Computed values

With DFT (r2SCAN), we obtain for FeNi₉Ge₂ [P4/mmm] a width of hyperbolic range of 0.00 eV and a mean interband ε2 from 800 to 2500 nm of 67.
With DFT (r2SCAN), we obtain for NbMn3B2 [P6/mmm] a width of hyperbolic range of 0.00 eV and a mean interband ε2 from 800 to 2500 nm of 38.